Computed values

Within SCAN, ordered Mg$_{0.2}$Cd$_{0.8}$Te [I$\bar{4}$m2] (remark: doubtful: it includes the strain energy of another functional's geometry) is found to have a formation energy of -0.58 eV atom⁻¹.
Within r2SCAN+rVV10 with HSE06 band edges, the monoclinic HfS$_{3}$(001)/trigonal Li$_{2}$ZrF$_{6}$(10$\bar{1}$0) heterojunction is found to have a valence-band offset (film minus the substrate) of 3.99 eV and a conduction-band offset (film minus the substrate) of -3.05 eV.
Within r²SCAN, Cu2Nb8O21 [C2/m] is found to have a phonon cut-off frequency ν$_{max}$ of 978 cm^-1, a highest zone-center longitudinal optical phonon frequency of 978 cm^-1, an average phonon frequency of 379 cm^-1, a first-moment Debye temperature of 726 K, a largest gap in the phonon spectrum of 17 cm^-1 and a zero-point vibrational energy of 70.4 meV atom⁻¹.
C$_{2}$H$_{5}$NS [P2$_{1}$/c] was studied in HSE06, where its calculated energy band gap equals 3.78 eV.
A (103) slab of LaMgPdGe$_{2}$ [I$\bar{4}$m2] (a half-occupied layer of Mg termination above Ge) was studied in r²SCAN, where its work function Φ equals 3.56 eV.
Within r2SCAN+rVV10, Li$_{2}$TiCl$_{6}$ [R$\bar{3}$] is found to have an effective hole mass parallel to the ab plane of 4.4 mₑ and an effective mass of holes in the c direction of 0.71 mₑ.
Within PBEsol, ordered InP$_{0.4}$As$_{0.4}$Sb$_{0.2}$ [Cm] is found to have a wavenumber of the lowest-lying optical phonon at the Brillouin zone centre (negative if imaginary) of 38.49 cm^-1.
Sc$_{12}$Co$_{6}$Ge [Im$\bar{3}$] was studied in r²SCAN, where its Co quadrupolar coupling constant C$_{Q}$ (absolute value) equals 62.2 MHz, its highest zero-field quadrupole resonance frequency of the Co nuclei equals 12.8 MHz and its electric field gradient V$_{zz}$ at Ge equals 0.00 ×10²¹ V/m².
Within r²SCAN, SrCa$_{2}$Cu$_{9}$ [R$\bar{3}$m] is found to have an absorptive part of the interband relative permittivity at 3 eV of 7.3 and an absorptive part of the interband relative permittivity at 5 eV of 5.1.
Within HSE06+D3, C$_{10}$H$_{6}$Te$_{2}$ [P$\bar{1}$] (-3.6% biaxial strain parallel to (001)) is found to have an electron effective mass of 1.52 mₑ.
Within r²SCAN, Al$_{2}$Ru [P4/mmm] (remark: without LO-TO splitting) is found to have a top zone-centre optical mode of 442 cm^-1.
Na(O$_{2}$)$_{4}$ [R$\bar{3}$m] was studied in r²SCAN (remark: metallic, and in good metals electrons carry most of the heat), where its B/G equals 1.88, its v$_{l}$ equals 3.55 km/s, its transverse elastic wave velocity v$_{t}$ equals 1.98 km/s, its mean acoustic wave velocity equals 2.20 km/s, its Debye temp. equals 266 K and its minimum phonon thermal conductivity equals 0.69 W/m·K.
Within r2SCAN with HSE06 band edges, a S-for-N substitution ($\mathrm{S_{N}}$) in pyrite-type SiN$_{2}$ (host decomposition products as atomic reservoirs) is found to have a formation energy with the Fermi level at midgap of 5.29 eV.
Ba3AsP [Cmmm] was studied in r2SCAN+rVV10, where its effective mass of holes in the c direction equals 0.13 mₑ, its hole effective mass along b equals 0.66 mₑ and its hole effective mass along [100] equals 1.3 mₑ.
ordered YSe$_{0.8}$S$_{0.2}$ [I4/mmm] was studied in r²SCAN, where its formation energy equals -2.05 eV atom⁻¹.
Within HISS, H2P2ZrO6 [P-3] is found to have a calculated energy band gap of 7.23 eV.